First-principles data

Calculations on the CuPN2 (100) [I-42d]/MgB4 (100) [Pnma] interface with r2SCAN+rVV10 yield a work of separation of 2.17 J/m² and a shortest distance across the interface of 1.85 Å.
With r2SCAN+rVV10, we obtain for the BaB2O4 (11-20) [R3c]/Ge (111) [Fd-3m] interface a work of separation of 0.878 J/m², a shortest distance across the interface of 1.91 Å and an interfacial dipole of -2.54 eV.
Calculations on the NiGe (001) [Pnma]/Tc (10-11) [P63/mmc] interface with r2SCAN+rVV10 yield a work of separation of 3.79 J/m², a shortest distance across the interface of 2.41 Å and a work function of the film minus that of the substrate of -0.306 eV.
With r2SCAN+rVV10, we obtain for the C (0001) [P63/mmc]/PbSb2O6 (11-20) [P-31m] interface (remark: this method failed a lab check: work of separation) a work of separation of 0.28 J/m².
With r2SCAN+rVV10, we obtain for the GaN (10-10) [P63mc]/ScNbO4 (010) [P2/c] interface a work of separation of 1.82 J/m², a shortest distance across the interface of 1.97 Å and an interfacial dipole of 0.61 eV.
Calculations on the Ta2Ni (211) [I4/mcm]/SiC (110) [F-43m] interface with r2SCAN+rVV10 (remark: this method failed a lab check: work of separation) yield a work of separation of 4.48 J/m².
With r2SCAN+rVV10, we obtain for P42/n Ag4SiO4(111) on R-3m CdCN2(01-12) a work of separation of 0.795 J/m², a shortest distance across the interface of 2.12 Å and an interfacial dipole of 0.169 eV.
Calculations on Ru (0001) deposited on MgF2 (110) with r2SCAN+rVV10 (remark: this method failed a lab check: a work of adhesion's change between two substrates) yield a work of separation of 0.75 J/m², a work of adhesion (limited to the metal's work of cohesion) of 0.75 J/m² and a contact angle of 140 °.
With r2SCAN+rVV10, we obtain for the PrMg (100) [Pm-3m]/ZnGa2Te4 (100) [I-4] interface (remark: this method failed a lab check: work of separation) a work of separation of 2.29 J/m².
With r2SCAN+rVV10, we obtain for the Zr2InN (0001) [P63/mmc]/InTe (111) [Fm-3m] interface a work of separation of 2.62 J/m², a shortest distance across the interface of 2.79 Å and a work function of the film minus that of the substrate of -0.436 eV.
With r2SCAN+rVV10, we obtain for Pm-3m Sr3BiN(100) on I41/a AgTcO4(001) a work of separation of 1.44 J/m², a shortest distance across the interface of 1.38 Å and an interfacial dipole of -3.30 eV.
Calculations on the InGaP2 (100) [P-4m2] [zincblende (110)]/InP (110) [F-43m] interface with r2SCAN+rVV10 yield a work of separation of 1.78 J/m², a shortest distance across the interface of 2.38 Å and an interfacial dipole of 0.227 eV.